Simulation summary

SbSeI in C2/m, monoclinic was studied in r²SCAN+rVV10, where its conventional cell volume (Z = 4) equals 407.4 Å³. Within r²SCAN+rVV10, C11H14N4 in P-1, triclinic is found to have a volume of the conventional unit cell (Z = 2) of 490.1 Å³. Within BEEF-vdW, rhombohedral BiI3 is found to have a unit cell volume (hexagonal axes) of 1193 Å³ and a number of atoms in the cell of 24. Within BEEF-vdW, AlB2-type ZrB2 is found to have a cell volume V (3 atoms) of 30.84 Å³. MnCoFe4O8 in F-43m, cubic was studied in MACE-MPA-0 (machine-learned potential), where its cell volume V (Z = 4) equals 648.8 Å³. SrCuSeF in P4/nmm, tetragonal was studied in MS-B86bl, where its unit cell volume equals 149.2 Å³ and its number of atoms in the cell equals 8. Li4CuAlSi2 in P-4m2, tetragonal was studied in r2SCAN, where its conventional cell volume equals 106.4 Å³ and its number of formula units Z equals 1. Within PBEsol, wulfenite (PbMoO4) in I4_1/a, tetragonal is found to have a cell volume V of 350.7 Å³ and a number of formula units Z of 4. Ge3As2Te6 in R-3m was studied in r²SCAN+rVV10, where its unit cell volume (hexagonal axes, 33 atoms) equals 897.6 Å³. Hf2GaB2Bi in Imm2 was studied in PBEsol, where its volume of the conventional unit cell (24 atoms) equals 380.6 Å³. Within LAK, GdRh in Pm-3m is found to have a unit cell volume (Z = 1) of 44.16 Å³. Within HSE06, BaAg2 in P6/mmm, hexagonal is found to have a unit cell volume of 92.35 Å³ and a number of atoms in the cell of 3. Within PBE+U, Na3Gd3WSi4 in P3m1, trigonal is found to have a unit cell volume of 511.1 Å³, a number of atoms in the cell of 22 and a volume per atom of 23.23 Å³. CaMg5ZnCu in C2/m, monoclinic was studied in PBEsol, where its conventional cell volume equals 695.5 Å³ and its number of atoms in the cell equals 32. Within MACE-MPA-0 (machine-learned potential), M'-YTaO4 in P2/c is found to have a conventional cell volume (12 atoms) of 152.7 Å³ and a volume per atom of 12.73 Å³. Within r2SCAN, HfTiSnC in P-3m1 is found to have a unit cell volume of 129.0 Å³ and a number of atoms in the cell of 8.